Computed values

V₃Cr₂Ga [P4/mmm, No. 123] by DFT (r2SCAN) (remark: The state that began with all its spins parallel has lost its moments, and lies 26 meV per spin above this order in r2SCAN, which is far less than parallel spins do in the model. So its spins don't follow the model, and none of these values can be relied on) → AFM ordering temperature (TN) 1390 K, T_MFA 2050 K, Weiss temperature -4260 K, bandwidth of spin-wave excitations 753 meV, spin-wave velocity along the fastest direction 180 km s⁻¹, minimum spin-wave velocity 140 km s⁻¹
Cd₂ZnS₃ [Imm2, No. 44], Er_Cd defect, in the growth that favours it most by r2SCAN with HSE06 band edges → E_form at the VBM (q = +1) -0.69 eV, E_form at the VBM (q = 0) 1.65 eV
Mg₂BeCd₃S₆ [P3m1, No. 156] by hybrid DFT (HSE06) → V/N 22.7 A^3/atom
LaIrP [I4₁md, No. 109] by PET-OMat-S (machine-learned potential) → lowest ω_opt(Γ) (< 0 if imaginary) 64.18 cm-1
Sr₂Cu₂S₃ [C2/m, No. 12], valence-band holes by r2SCAN + SOC (remark: The undoped crystal's own electrons and holes change the coefficient by 10 μV/K or more up to 10¹⁸ per cm³ at 900 K, and the second set's often at heavier doping and lower temperature too. Those values hang on the gap, and on giving electrons and holes the same relaxation time. r2SCAN usually makes a gap too narrow. HSE06 gives these bands a gap of 1.84 eV) → maximum PF/τ at room temperature 15 ×10¹⁰ W/(m K² s), maximum PF/τ at 600 K 35 ×10¹⁰ W/(m K² s), maximum PF/τ at 900 K 50 ×10¹⁰ W/(m K² s)
SrLaMn₂O₆ [I-42m, No. 121] by r2SCAN+U → size of the La NMR quadrupolar coupling CQ 37.3 MHz, max. NQR freq. (La) 7.99 MHz, EFG Vzz (Mn) -0.21 ×10²¹ V/m², electric field gradient asymmetry η at the manganese nucleus 0.00, size of the Mn NMR quadrupolar coupling CQ 1.71 MHz, max. NQR freq. (Mn) 0.512 MHz
InAl2P3 [Cc], Co on In's site by r2SCAN with HSE06 band edges → PL band width W(300 K) for electron capture by the 0 state 0.23 eV
Na2PuAgSb2 [Pmc21] by r2SCAN+rVV10 → V/N 26.2 A^3/atom
ZrTi₂O₆ [Cm, No. 8] by DFT (r2SCAN) → lowest ω_opt(Γ) (< 0 if imaginary) 100.2 cm-1, mean electronic dielectric constant ε∞ 5.390, n_avg (long-wavelength limit, mean over directions) 2.322
Ba₃SnP₃ [P2₁/c, No. 14], v_Sn defect by r2SCAN+rVV10 with HSE06 band edges (remark: further charges may be stable) → no. of unpaired electrons for defect charge +2 0.00, no. of unpaired electrons for defect charge 0 0.00, no. of unpaired electrons for defect charge -3 1, no. of unpaired electrons for defect charge -4 0.00
TiO₂-PbO glass (molar ratio 62:38) by DFT (r2SCAN) (remark: a learned potential made the glass) → static dielectric constant 28.321
CaBi₂O₅ [Cmcm, No. 63], conduction electrons by r2SCAN + SOC (remark: The undoped crystal's own electrons and holes change the coefficient by 10 μV/K or more up to 10²¹ per cm³ at 300 K, up to 10²¹ at 600 K and up to 10²¹ at 900 K, and the second set's often at heavier doping and lower temperature too. Those values hang on the overlap, and on giving electrons and holes the same relaxation time. r2SCAN can close a real gap. HSE06 gives these bands no gap) → Seebeck coefficient (1e+18 cm⁻³ doping, 900 K) -6 uV/K, Seebeck coefficient (1e+19 cm⁻³ doping, 900 K) -6 uV/K, Seebeck coefficient (1e+20 cm⁻³ doping, 900 K) -6 uV/K, Seebeck coefficient (1e+21 cm⁻³ doping, 900 K) -2 uV/K
HfZrMo₂Ge₂ [I4mm, No. 107] by HISS → computed electronic band gap 0.00 eV
Heusler YPd₂Pb [Fm-3m, No. 225] by DFT (r2SCAN) → electron occupation of the 6p subshell per lead atom 2.9, occupied Pb 6p band center relative to the Fermi level -2.94 eV
V₃Ga₂N [P4₁32, No. 213] by DFT (r2SCAN) → avg. on-site spring constant k of V 195 N/m, avg. on-site spring constant k of Ga 182 N/m, avg. on-site spring constant k of N 235 N/m
SrPdIn [C2/m] by vdW-DF-cx → density of states within about 0.2 eV of the Fermi energy 0.580 states/eV per atom
KBaVO4 [Pnma] by DFT (r2SCAN) → self-trapped electron level depth 2.02 eV, self-trapping energy EST for electrons 0.93 eV
RhPt₅ [Cmmm, No. 65] by hybrid DFT (HSE06) → computed electronic band gap 0.00 eV
Li₃ErY₂Se₆ [C2/m, No. 12] by DFT (r2SCAN) (remark: 4f levels left out) → computed minimum direct band gap 2.56 eV
Li3CeAs2 [P-3m1] by DFT (PBEsol) → V/N 17.8 A^3/atom
Tl₂SrUBr₈ [P-1, No. 2] by hybrid DFT (HSE06) → size of the largest magnetic moment inside any uranium atomic sphere 1.94 Bohr magnetons
Ba₅V₅O₁₄ [C2, No. 5] by r2SCAN+U → incompressibility 105 GPa
MgBe₂Te₃ [Cc, No. 9], Pr_Mg defect by hybrid DFT (HSE06) (remark: further charges may be stable; 4f levels left out) → E(1+/0) - E_VBM 2.04 eV, E_CBM - E(1+/0) 0.72 eV
monoclinic ZrO₂, Ga_Zr-Nb_Zr associate by DFT (r2SCAN) → ΔE relative to the closest pair (lowest found, q = 0, d = 4.56 Å) 0.22 eV
ZnHfN₂ [P3m1, No. 156] by AMSET without the carriers' screening of phonons (r2SCAN's bands fitted to HSE06's, with spin-orbit coupling) → ratio of POP to total scattering rate for holes in the pristine crystal at T = 600 K 96 %, thermoelectric power factor (PF) anisotropy ratio, best/worst axis, with hole doping optimized for the best axis (AMSET, T = 600 K) 2.3, peak thermoelectric power factor (PF) for holes along the most favorable axis calculated with AMSET at 600 K 10.3 μW/(cm K²), hole conductivity σp from AMSET (10¹⁹ holes/cm³, 600 K) 30 S/cm, hole mobility at p = 10¹⁹ cm⁻³ and 600 K (AMSET) 18 cm2/V·s
U2PdS4 [Fdd2], Pt substituting for Pd, 1 in 4 by DFT (PBEsol) → a-axis length 10.36 angstrom, unit-cell edge length b 13.04 angstrom, c-axis length 8.045 angstrom, doped-site bond distance d_avg, averaged over the 4 nearest neighbours 2.451 angstrom, atomic volume change ΔΩ/Ω0 -0.151 %
ZrTa₂N [I4/mmm, No. 139] by r2SCAN, harmonic → lowest optical phonon frequency ω_opt(Γ) in r2SCAN (< 0 if imaginary) 138 cm-1, maximum Γ-point phonon frequency ω_max (r²SCAN, no non-analytic term correction) 577 cm-1, min. cell-doubling phonon freq. (r2SCAN, imaginary as negative) 75 cm-1, largest imaginary phonon frequency (r2SCAN, given as negative, 0 if none) 0 cm-1, r²SCAN maximum phonon frequency ω_max 646 cm-1, centre of gravity of the r²SCAN vibrational density of states 245 cm-1
Pd₂As₂O₇ [C2/c, No. 15] by DFT (r2SCAN) → electron occupation of the 4d subshell per palladium atom 8.5, centre of gravity of the occupied Pd 4d states with respect to the top of the valence band -1.50 eV, electron occupation of the 4s subshell per arsenic atom 0.6, centre of gravity of the occupied As 4s states with respect to the top of the valence band -10.21 eV, electron occupation of the 4p subshell per arsenic atom 1.2, centre of gravity of the occupied As 4p states with respect to the top of the valence band -6.38 eV
LaAl₃Ge₃ [R-3, No. 148] by DFT (r2SCAN) → electron occupation of the 5d subshell per lanthanum atom 1.9, occupied La 5d band center relative to the Fermi level -2.91 eV, electron occupation of the 4f subshell per lanthanum atom 0.2, occupied La 4f band center relative to the Fermi level -1.52 eV, electron occupation of the 3p subshell per aluminum atom 1.8, occupied Al 3p band center relative to the Fermi level -4.42 eV
NaPuMoO₄(SO₄) [I-4, No. 82] by DFT (r2SCAN) → magnitude of ms(Pu) with SOC 4.25 Bohr magnetons, total spin moment (SOC included) 4.84 μB per formula unit
Fe₃VSe₄ [P-4, No. 81] by DFT (r2SCAN) → elastic constant C16 -1.2 GPa
Sr2ZnPdO5 [Cmc21], Sr vacancy, site 4a at 0 0.1 0 by hybrid DFT (HSE06) → E(0/2−) - E_VBM 0.95 eV, E_CBM - E(0/2−) 0.97 eV